DFT results

At the r²SCAN level, La₃Cu₂Sn₂ (Immm) shows a number of electrons in occupied 5d states per La atom of 2.1, a band center ε_5d − EF of occupied La states of -1.69 eV, a number of electrons in occupied 4f states per La atom of 0.1, a band center ε_4f − EF of occupied La states of -1.27 eV, a number of electrons in occupied 3d states per Cu atom of 9.7 and a band center ε_3d − EF of occupied Cu states of -2.95 eV.